Within r2SCAN+U, CsCr(CO3)2 in R-3 (calculated at 300 K) is found to have an ω at 50% κ_ph accumulation (100 nm grains) of 100 cm^-1 and an ω at 90% κ_ph accumulation (100 nm grains) of 252 cm^-1.
Within r²SCAN, SrCu3O4 in Cmmm (calculated at 300 K) is found to have an ω at 50% κ_ph accumulation (100 nm grains) of 106 cm^-1 and an ω at 90% κ_ph accumulation (100 nm grains) of 264 cm^-1.
Ba3Hf2TiO9 in P-3m1 (calculated at 600 K) was studied in r²SCAN, where its ω at 50% κ_ph accumulation (100 nm grains) equals 98 cm^-1 and its ω at 90% κ_ph accumulation (100 nm grains) equals 291 cm^-1.
Be2SnGeP4 in I-4 (calculated at 300 K) was studied in r²SCAN, where its ω at 50% κ_ph accumulation (100 nm grains) equals 89 cm^-1 and its ω at 90% κ_ph accumulation (100 nm grains) equals 259 cm^-1.